First-principles data

Task: estimate the HSE06 hybrid DFT result for Nd2Zr3O8Br2 in Pbcn (remark: 4f levels left out).
Answer: theoretical energy gap 5.03 eV

Q: What does HSE06 hybrid DFT give for Ca11GaP9 in Iba2, no. 45?
A: The theoretical energy gap is 2.16 eV.

Task: estimate the HISS result for NbRh5 in Cmmm, no. 65 (+1.2% (001) biaxial strain).
Answer: theoretical energy gap 0.00 eV

Task: estimate the HSE06 hybrid DFT result for IrSnSe in P2_1/c, no. 14.
Answer: theoretical energy gap 0.99 eV

Q: What does HSE06 hybrid DFT give for AsTeAt in P3m1, no. 156?
A: The theoretical energy gap is 1.18 eV.

Task: estimate the r2SCAN+rVV10 result for AuGaHfO3 in P2_1/c, no. 14.
Answer: theoretical energy gap 0.00 eV

In the lab, unstrained MgTiO3 (geikielite, R-3) shows a band gap of 3.7 eV.
Task: estimate the HSE06 hybrid DFT result for LiNbO3-type MgTiO3 in R3c (+2.25% uniaxial strain along [1-100], other dimensions held).
Answer: theoretical energy gap 5.13 eV

Task: estimate the HSE06 hybrid DFT result for a disordered solid solution of Mg0.75Zn0.25Al2O4 in Fd-3m, no. 227.
Answer: theoretical energy gap 6.76 eV

Task: estimate the QSGW result for La2SSeH2 in P-3m1 (on the lattice of Y2SSeH2).
Answer: theoretical energy gap 3.33 eV

Task: estimate the HSE06 hybrid DFT result for NaCu2PdCl6 in R-3, no. 148.
Answer: theoretical energy gap 0.00 eV

Q: What does GW (G0W0@r2SCAN) give for Ba3Ge2B6O16 in P-1, no. 2?
A: The theoretical energy gap is 7.63 eV.

Task: estimate the r2SCAN+rVV10 result for the W2Mo(010) surface in Cmcm, no. 63 (film thickness 13.3 Å).
Answer: theoretical energy gap 0.00 eV

Q: What does r2SCAN meta-GGA give for BaCu2As2 in I4/mmm?
A: The theoretical energy gap is 0.00 eV.

Task: estimate the HSE06 hybrid DFT result for MgCd2Zn4O7 in Cm, no. 8 (-1% (001) biaxial strain).
Answer: theoretical energy gap 2.28 eV

Q: What does r2SCAN meta-GGA give for the Na2Cu2ZrS4(001) surface in C2/m, no. 12 (film thickness 6.5 Å)?
A: The theoretical energy gap is 0.25 eV.

As measured, unstrained ZnO (phase not stated) has a band gap of 3.44 eV (direct, extrapolated to 0 K).
Q: What does HSE06 hybrid DFT give for ZnO in I4cm, no. 108 (-3% (110) biaxial strain)?
A: The theoretical energy gap is 2.72 eV.

Q: What does r2SCAN0 give for Bi2Ge3O9 in P63/m?
A: The theoretical energy gap is 5.49 eV.

Q: What does r2SCANh give for CdGa25P25S in R3, no. 146?
A: The theoretical energy gap is 2.32 eV.

Task: estimate the HSE06 hybrid DFT result for Tl2Mn(H2P2O7)2·2H2O in P-1, no. 2.
Answer: theoretical energy gap 5.04 eV

Task: estimate the optPBE-vdW result for MoPt5Cu4 in P4/mmm, no. 123.
Answer: theoretical energy gap 0.00 eV

Q: What does HSE06 hybrid DFT give for ordered TaTe1.5Se0.5 in P-6m2, no. 187?
A: The theoretical energy gap is 0.00 eV.

Q: What does AK13 give for ordered KNa0.5Li0.5Te0.25Se0.75 in Fmm2, no. 42?
A: The theoretical energy gap is 5.60 eV.

Q: What does GW (G0W0@r2SCAN) give for Sr2La2MgTi3O12 in P1, no. 1?
A: The theoretical energy gap is 4.13 eV.

Q: What does HSE06 hybrid DFT give for Ga3AsTe2Se in Cm, no. 8?
A: The theoretical energy gap is 1.39 eV.